Computed values

* SrCeV2O8 (space group I-4m2): r²SCAN E_above_hull 0.0 meV atom⁻¹, cohesive energy 6.23 eV/atom, ρ_calc 4.39 g/cm^3
* rhombohedral BaIr2Ni (space group #160): PBEsol lowest q = 0 optical phonon frequency ν_opt (minus sign if imaginary) 45.05 cm-1
* tetragonal Sc2Rh5SnB2 (space group #127): r²SCAN ρλ figure of merit along the worst transport axis 119 ×10⁻¹⁶ Ω m²
* trigonal ScInGaN3 (space group #156), -0.75% [0001] uniaxial strain: PBE0 theoretical E_gap 3.5 eV
* monoclinic C12H12Br2N8 (space group #15): HSE06 theoretical E_gap 4.2 eV
* AlInAs2(112) (P-4m2) [zincblende (110)]/aluminum fluoride (10-14) (R-3c): r2SCAN+rVV10 with HSE06 band edges valence band discontinuity ΔEv (positive if higher in AlInAs2) 7.08 eV, conduction band discontinuity ΔEc (positive if higher in AlInAs2) -2.27 eV
* rhombohedral Lu2O3 (space group #167): HSE06 magnetization M 0.0 μ_B/atom
* Hf2SSe3 (space group P3m1), -3% biaxial strain in the (0001) plane: r2SCAN+D3(BJ) volume 23 Å³ per atom
* tetragonal TiNb2Zn (space group #99): r²SCAN absorption cross section per unit volume of a small sphere in water from 400 to 700 nm 13 μm²/μm³, absorption cross section per unit volume of a small sphere in water from 700 to 1350 nm 4.3 μm²/μm³
* orthorhombic Fe5Si (space group #65): HSE06 density of states within about 0.2 eV of the Fermi energy 0.273 states/eV per atom, spin polarisation near the Fermi level -12.87 %, highest spin magnetic moment among all atomic sites 3.085 Bohr magnetons
* monoclinic SrCa3Cu2 (space group #12): r²SCAN average Sr Bader charge 1.07 e, average Ca Bader charge 0.81 e, average Cu Bader charge -1.70 e
* tetragonal BaAl4 (space group #139): r²SCAN rigidity modulus 37 GPa, tensile modulus 91 GPa
* tetragonal Dy2O2Te (space group #139), CB electrons: HSE06 thermopower at 300 K for a doping level of 1e+18 cm⁻³ -618 μV/K, thermopower at 300 K for a doping level of 1e+19 cm⁻³ -420 μV/K, thermopower at 300 K for a doping level of 1e+20 cm⁻³ -222 μV/K, thermopower at 300 K for a doping level of 1e+21 cm⁻³ -46 μV/K
* rhombohedral LiScSe2 (space group #166): HSE06 theoretical E_gap 2.0 eV
* monoclinic K3PaTi2Te6 (space group #12): r2SCAN+rVV10 Pa magnetic moment 0.89 Bohr magnetons, Ti magnetic moment 1.32 Bohr magnetons
* monoclinic Ba6Au3P (space group #14): r²SCAN DOS(EF) (with SOC) 0.68 per eV per atom
* rhombohedral Cu3TiTe3Se (space group #160): r2SCAN+rVV10 rigidity modulus 12.4 GPa, tensile modulus 33.3 GPa, Poisson's ratio 0.34, ρ_calc 5.99 g/cm^3, bulk modulus (K) 34.8 GPa, universal anisotropy index (5G_V/GR + KV/KR − 6) 1.2
* a-Si0.95Zr0.05ON0.667: r2SCAN+rVV10 (remark: a learned potential made the glass; the cells have voids) mean Born effective charge of nitrogen -2.17 e, mean Born effective charge of oxygen -1.82 e, mean Born effective charge of silicon 3.24 e, mean Born effective charge of zirconium 4.16 e
* tetragonal CuZrF6 (space group #139): r²SCAN me* (∥ ab) 1.1 m₀
* orthorhombic Sc2Zr2O7 (space group #38): r²SCAN ρ_calc 4.96 g/cm^3, formation energy with respect to competing phases 95 meV atom⁻¹, cohesive energy 7.27 eV/atom
* orthorhombic MgHf (space group #59): r²SCAN absorption cross section per unit volume of a small sphere in water from 400 to 700 nm 13 μm²/μm³, absorption cross section per unit volume of a small sphere in water from 700 to 1350 nm 4.2 μm²/μm³
* monoclinic ZrO2 (space group #14), barium at the zirconium position: r²SCAN (remark: the host may rearrange around Ba_Zr(+2); the host may rearrange around Ba_Zr(+1); a lower state of Ba_Zr(+1) may be missing; a lower state of Ba_Zr(+2) may be missing) (1+/2+) charge transition level above the VBM -0.51 eV
* alpha-VTeO4: r2SCAN+U+rVV10 V spin moment magnitude (with SOC) 0.71 Bohr magnetons, total spin moment M_spin with spin–orbit coupling (SOC) 1.00 μB per formula unit
* Y2Ni5Cu5 (space group Pmmm): r²SCAN bulk modulus K 147 GPa